Crystal	Space group	Method	ΔHf [eV/atom]
Au5Zn	No. 65	r2SCAN	-0.09